## scheelite-type zirconium germanate
HSE results
bulk modulus in HSE06: 231 GPa
shear modulus in HSE06: 99 GPa
Young's modulus in HSE06: 260 GPa
experiment: bulk modulus = 238 GPa

## lithium tin arsenide LiSnAs in R-3m, #166, (10-11) facet, 7.2 Å film
LDA results
surface ionization energy: 3.68 eV

## Mn2(SO4)3 in P21/c
r2SCAN+U results
gap slope with pressure: 3.0 meV/GPa
computed gap slope with log volume: -0.16 eV
computed least direct gap slope with log volume: -1.09 eV
log moment slope with log volume: 0.11
hydrostatic bulk modulus: 55.0 GPa

## LiRhS2 in P-3m1, +1.5% shear strain between [0001] and [1-100]
DD-r2SCANH+SOC results
computed band gap: 1.66 eV

## Fr2ScAgCl6 in Fm-3m
HSE results
longitudinal speed of sound in a polycrystal: 2.838 km/s
transverse speed of sound in a polycrystal: 1.369 km/s
elastic Debye temperature: 147.6 K

## Ag3PdSc3O8 in C2/m
r²SCAN results
highest polar longitudinal frequency: 644 cm-1

## MnSbSe3 in Pnma, #62
r2SCAN+rVV10 results
field gradient Vzz (Mn): 1.04 ×10²¹ V/m²
field gradient's asymmetry (Mn): 0.75
quadrupole coupling size (Mn): 8.27 MHz
highest NQR line (Mn): 2.28 MHz
field gradient Vzz (Sb): -14.8 ×10²¹ V/m²
field gradient's asymmetry (Sb): 0.20

## InCa2TeO6 in P2_1/c, #14
r²SCAN results
magnetic moment: 0.00 μB/atom